Calculated properties

amorphous Al2HfO5, W incorporated on the Hf site, mean over sites, Fermi level at the valence band's top, against bcc W and hcp Hf
functional: r²SCAN
remark: the same calculation in HSE06 failed its lab check; a learned potential made the glass
formation energy in charge state +2: 1.70 eV
formation energy in charge state +1: 3.62 eV
formation energy in charge state 0: 6.40 eV
formation energy in charge state -1: 10.23 eV

amorphous ZnSnO3, interstitial B, mean over sites, Fermi level at the valence band's top, against α-rhombohedral B
functional: r²SCAN
remark: the same calculation in HSE06 failed its lab check; a learned potential made the glass; only 2 of 6 sites gave a value
formation energy in charge state +2: -4.68 eV

amorphous AlN, interstitial Li atom, mean over sites, Fermi level at the valence band's top, against bcc Li
functional: r²SCAN
remark: the same calculation in HSE06 failed its lab check in oxides; a learned potential made the glass
formation energy in charge state +1: -1.52 eV
formation energy in charge state 0: 0.82 eV

amorphous TiO2, Ti self-interstitial, mean over sites, Fermi level at the valence band's top, against ω-Ti
functional: r²SCAN
remark: the same calculation in HSE06 failed its lab check; a learned potential made the glass
formation energy in charge state +4: -12.70 eV
formation energy in charge state +3: -10.23 eV
formation energy in charge state +2: -7.47 eV
formation energy in charge state +1: -4.74 eV

rock salt potassium chloride, neutral Cl vacancy defect, net charge 0, unpaired electrons: 1
functional: CCSD(T) embedded in RPA+
remark: this method missed its lab check
defect formation energy (reference: ½ Cl2, isolated molecule): 5.08 eV